NiO (R3m)
functional: r2SCAN+U
magnetisation: 0.00 T
lead of parallel spins over the best other order: -100 meV per magnetic atom